Computed values

Al2Te5 (C2/m, #12) by DFT (PBEsol) -> volume of the unit cell 420.3 Å³, number of formula units Z 2
La2CuIn3 (P3m1, #156) by r2SCAN meta-GGA -> volume of the unit cell (Z = 1) 160.9 Å³
Cd2SbAs (P21/c, #14) by r2SCAN+rVV10 -> volume of the unit cell 417.4 Å³, number of formula units Z 4, volume per atom 26.09 Å³
Al7P2N3Sb2 (R3m) by HSE06 hybrid DFT -> volume of the unit cell (hexagonal axes) 706.9 Å³, number of formula units Z 3
CoRuSbO6 (P42nm, #102) by r2SCAN+U -> volume of the unit cell 196.2 Å³, number of atoms in the cell 18
Na2Ta3W6H10 (I4/mmm, #139) by r2SCAN meta-GGA -> volume of the unit cell 466.6 Å³, number of formula units Z 2, volume per atom 11.11 Å³
SnPtS2Se2 (Pm, #6) by PBE+D3(BJ) -> volume of the unit cell 127.4 Å³, number of formula units Z 1, volume per atom 21.24 Å³
Ta3VC4 (Cmmm, #65) by r2SCAN meta-GGA -> volume of the unit cell (16 atoms) 170.2 Å³
Ag2HfF6 (C2/c) by r2SCAN meta-GGA -> volume of the unit cell 468.4 Å³, number of formula units Z 4
ScAg3Zn2 (P63/mmc) by r2SCAN meta-GGA -> volume of the unit cell (12 atoms) 206.0 Å³, volume per atom 17.17 Å³
Li2CaAu4 (I4/mmm, #139) by r2SCAN meta-GGA -> volume of the unit cell 259.7 Å³, number of formula units Z 2
Ba2AlBiO6 (Fm-3m, #225) by DFT (PBEsol) -> volume of the unit cell (Z = 4) 532.3 Å³, volume per atom 13.31 Å³
LaIrAl5 (P4/mmm, #123) by DFT (PBEsol) -> volume of the unit cell (7 atoms) 133.3 Å³, volume per atom 19.04 Å³
TaNi2Al5 (I4/mmm, #139) by r2SCAN meta-GGA -> volume of the unit cell (Z = 2) 219.7 Å³
Cu2CdIn2Se5 (Cm, #8) by SevenNet-l3i5 (machine-learned potential) -> volume of the unit cell (Z = 2) 525.7 Å³
LiAuTe (Cmcm, #63) by PET-OMat-S (machine-learned potential) (remark: doubtful: it relaxed to a cell whose proportions differ from the given one's by over 8%) -> volume of the unit cell 296.0 Å³, number of formula units Z 4